DFT results

At the r²SCAN+rVV10 level, glassy Ta$_{0.53}$Sc$_{0.47}$O$_{2.03}$ (remark: a learned potential made the glass) shows a density of 6.445 g/cm³, a Young's modulus of 111 GPa, a mean coordination of the cations of 5.95, a mean bond length of 2.046 Å and a formation energy of -3.35 eV/atom.
According to r2SCAN, TiPdPtGa in No. 119 has a density of 11.7 g/cm³.
At the r²SCAN+rVV10 level, glassy Si$_{0.92}$Al$_{0.08}$O$_{x}$N$_{y}$ (N/(N+O) = 0.75) (remark: a learned potential made the glass) shows a density of 2.955 g/cm³, a Young's modulus of 212.892 GPa, a mean coordination of the cations of 4.020, a mean bond length of 1.731 Å and a formation energy of -1.493 eV/atom.
According to r2SCAN, Li$_{3}$Pd$_{4}$Sn$_{11}$ in No. 38 has a density of 7.69 g/cm³, an energy above competing phases of 27 meV/atom, a cohesive energy of 3.46 eV/atom and a states at Fermi level of 0.30 per eV per atom.
At the r²SCAN+rVV10 level, Rb$_{2}$(NH$_{2}$)Cl in No. 11 shows a density of 3.15 g/cm³, an energy above competing phases of -1 meV/atom and a cohesive energy of 3.13 eV/atom.
At the r2SCAN level, Ho2IrCu in P21/m shows a density of 11.71 g/cm³, an energy above competing phases of -2 meV/atom and a states at Fermi level of 0.70 per eV per atom.
According to r2SCAN, UHTe in No. 187 has a density of 9.60 g/cm³, an energy above competing phases of -97 meV/atom, a cohesive energy of 4.32 eV/atom and a states at Fermi level of 0.06 per eV per atom.
At the r2SCAN level, Bi$_{2}$O$_{3}$ in No. 227 shows a density of 8.54 g/cm³, an energy above competing phases of 36 meV/atom and a cohesive energy of 3.86 eV/atom. When Bi2O3 (P21/c) is measured, the cohesive energy is 3.61 eV per atom (heats of formation). When Bi2O3 (α (bismite), P21/c) is measured, the density is 9.371 g/cm³ (298 K, X-ray density).
According to r²SCAN+rVV10, glassy Hf$_{0.54}$Si$_{0.39}$Al$_{0.07}$O$_{x}$N$_{y}$ (N/(N+O) = 0.5) (remark: a learned potential made the glass) has a density of 7.08 g/cm³.
According to r²SCAN+rVV10, NaSi$_{3}$As$_{3}$ in No. 36 has a density of 3.34 g/cm³, an energy above competing phases of 11 meV/atom and a cohesive energy of 3.79 eV/atom.
At the r²SCAN+rVV10 level, glassy Hf$_{0.7}$La$_{0.23}$Y$_{0.07}$O$_{x}$N$_{y}$ (N/(N+O) = 0.43) (remark: a learned potential made the glass) shows a density of 8.50 g/cm³.
At the r²SCAN+rVV10 level, glassy Ge$_{15}$Sb$_{34}$Se$_{51}$ (remark: a learned potential made the glass) shows a density of 5.109 g/cm³, a Young's modulus of 20.709 GPa, a mean coordination of 2.740, a mean bond length of 2.605 Å and a formation energy of -0.132 eV/atom.
According to r2SCAN, Ti$_{5}$NbC$_{3}$ in No. 12 has a density of 5.05 g/cm³, an energy above competing phases of 50 meV/atom, a cohesive energy of 6.56 eV/atom and a states at Fermi level of 0.48 per eV per atom.
According to r2SCAN, MnHfTi$_{3}$N$_{4}$ in No. 129 has a density of 7.62 g/cm³, a cohesive energy of 6.43 eV/atom and a states at Fermi level of 0.398 per eV per atom.
At the r²SCAN+rVV10 level, amorphous In95Ga5 oxide (remark: a learned potential made the glass) shows a density of 6.728 g/cm³, a Young's modulus of 103.378 GPa, a mean coordination of the cations of 5.500, a mean bond length of 2.147 Å and a formation energy of -1.776 eV/atom.
At the r²SCAN+rVV10 level, Ag$_{3}$PS$_{4}$ in No. 5 shows a density of 4.82 g/cm³ and a cohesive energy of 3.41 eV/atom.